HfNbC2 (P4/mmm) was studied in GGA-PBE, where its unit-cell volume equals 47.41 Å³ and its number of formula units Z equals 1.
CsKNa2Te2 (P4mm) was studied in r2SCAN+rVV10, where its volume of the conventional unit cell equals 223.7 Å³ and its number of formula units Z equals 1.
Within r²SCAN, ordered In0.2Ga0.8N (R3m) is found to have a volume of the conventional unit cell (hexagonal axes, 30 atoms) of 365.4 Å³ and a volume per atom of 12.18 Å³.
C18H11BrCl2N2O (P-1) was studied in r2SCAN+rVV10, where its cell volume (Z = 2) equals 795.9 Å³ and its volume per atom equals 11.37 Å³.